1. InSc<sub>3</sub>N (space group Pm-3m), fixed La<sub>3</sub>InN cell: PBEsol average nearest-neighbor distance ⟨d<sub>NN</sub>⟩ 2.742 angstrom, mean Sc-site bond distance (CN = 2) 2.532 angstrom